{"compound": "YFe2Si2", "space_group": "Fmmm, #69", "method": "PBEsol+DMFT", "electronic heat capacity coefficient γ [mJ/(mol K²)]": 14.285}
{"compound": "Hf3Ru3Ge2Si", "space_group": "P-62m", "method": "DFT (r2SCAN)", "energy above hull [meV/atom]": 0.0, "cohesive energy [eV/atom]": 6.50, "states at Fermi level [per eV per atom]": 0.38, "unenhanced Sommerfeld coefficient [mJ/(mol K²)]": 8.10, "density [g/cm³]": 11.74, "formation energy with spin-orbit coupling [eV/atom]": -0.897}
{"compound": "Ca8AgAu2", "space_group": "Cm, #8", "method": "DFT (r2SCAN)", "energy above hull [meV/atom]": 70, "cohesive energy [eV/atom]": 2.76, "states at Fermi level [per eV per atom]": 0.78, "unenhanced Sommerfeld coefficient [mJ/(mol K²)]": 20.4, "density [g/cm³]": 3.80, "formation energy with spin-orbit coupling [eV/atom]": -0.369}
{"compound": "MnP-type palladium monosilicide (PdSi)", "method": "PBEsol+DMFT", "electronic heat capacity coefficient γ [mJ/(mol K²)]": 1.096}
{"compound": "MgNiRhGa", "space_group": "F-43m, #216", "method": "DFT (r2SCAN)", "energy above hull [meV/atom]": 43, "cohesive energy [eV/atom]": 4.17, "states at Fermi level [per eV per atom]": 0.47, "unenhanced Sommerfeld coefficient [mJ/(mol K²)]": 4.44, "density [g/cm³]": 8.00}
{"compound": "YCu2Al", "space_group": "R-3m", "method": "DFT (r2SCAN)", "energy above hull [meV/atom]": 34, "cohesive energy [eV/atom]": 4.25, "states at Fermi level [per eV per atom]": 0.35, "unenhanced Sommerfeld coefficient [mJ/(mol K²)]": 3.28, "density [g/cm³]": 5.78}
{"compound": "Na3Li2Cu3Ti4O12", "space_group": "C2/m", "method": "a learned potential, harmonic, on a structure that the potential relaxed and DFT didn't", "ratio of the lowest phonon gap's upper edge to its lower (1 if there is no gap) by a learned potential": 1, "zero-point energy by a learned potential [meV per atom]": 65.8, "vibrational entropy at 298 K by a learned potential [J/(mol K)]": 463}
{"compound": "SmMg2Si2", "space_group": "P4/mmm, #123", "method": "r2SCAN, quasi-harmonic to first order, at constant pressure, with the electrons' part, if any", "heat capacity at constant pressure at 300 K by r2SCAN [J/(mol K)]": 115.5}
{"compound": "Zr5Ge4", "space_group": "Pnma, #62", "method": "DFT (r2SCAN)", "energy above hull [meV/atom]": 0.0, "cohesive energy [eV/atom]": 5.81, "states at Fermi level [per eV per atom]": 0.40, "unenhanced Sommerfeld coefficient [mJ/(mol K²)]": 8.55, "density [g/cm³]": 7.11}
{"compound": "Ni3Ir13", "space_group": "Amm2, #38", "method": "PBEsol+DMFT at 600 K with a fixed double counting", "magnetic ions' share of the states at the poorer edge of the gap by DMFT, taken as 0 if there is no gap or a wide band sets it [%]": 0.00, "electronic heat capacity coefficient by DMFT [mJ/(mol K²)]": 46.7}
{"compound": "Ca2CuRhN2", "space_group": "Pmmm", "method": "DFT (r2SCAN)", "energy above hull [meV/atom]": 15, "cohesive energy [eV/atom]": 4.52, "states at Fermi level [per eV per atom]": 0.39, "unenhanced Sommerfeld coefficient [mJ/(mol K²)]": 5.58, "density [g/cm³]": 4.82}
{"compound": "CaRuO3", "space_group": "R-3c", "system": "(11-20) surface, 5.5 Å film", "method": "PBEsol+DMFT", "electronic heat capacity coefficient γ [mJ/(mol K²)]": 22.325}